{"formula": "BaF2 (111) (Fm-3m)/SrCuAs (0001) (P6_3/mmc) stack", "xc": "r²SCAN+rVV10", "work of separation W_sep [J m⁻²]": 0.490, "shortest interatomic distance across the interface [Å]": 2.54, "interfacial dipole [eV]": -0.808}
{"formula": "TaSe3 (10-1) (P2_1/m)/Rb2TeCl6 (111) (Fm-3m) stack", "xc": "r²SCAN+rVV10", "remark": "this method failed a lab check: work of separation", "work of separation W_sep [J m⁻²]": 0.19}
{"formula": "P41212 SiO2(001) on I-42d CuBS2(101)", "xc": "r²SCAN+rVV10", "work of separation W_sep [J m⁻²]": 0.621, "shortest interatomic distance across the interface [Å]": 1.37, "interfacial dipole [eV]": -0.222}
{"formula": "LaScO3 (100) (Pnma)/SiGe (110) (F-43m) stack", "xc": "r²SCAN+rVV10", "work of separation W_sep [J m⁻²]": 1.88, "shortest interatomic distance across the interface [Å]": 1.70, "interfacial dipole [eV]": -2.02}
{"formula": "P-3m1 Li2CeP2(0001) on F-43m InP(111)B", "xc": "r²SCAN+rVV10", "work of separation W_sep [J m⁻²]": 1.21, "shortest interatomic distance across the interface [Å]": 2.40, "interfacial dipole [eV]": -1.95}
{"formula": "Pm-3m NdHg(100) on Pm-3m BaZrO3(100)", "xc": "r²SCAN+rVV10", "remark": "this method failed a lab check: work of separation", "work of separation W_sep [J m⁻²]": 1.97}
{"formula": "ZrSiSe (001) (P4/nmm)/V6Si5 (010) (Ibam) stack", "xc": "r²SCAN+rVV10", "work of separation W_sep [J m⁻²]": 1.06, "shortest interatomic distance across the interface [Å]": 2.46, "interfacial contact potential [eV]": 0.654}
{"formula": "LaMg (110) (Pm-3m)/Cu (111) (Fm-3m) stack, lattice match 3", "xc": "r²SCAN+rVV10", "work of separation W_sep [J m⁻²]": 2.58, "shortest interatomic distance across the interface [Å]": 2.53, "interfacial contact potential [eV]": -1.58}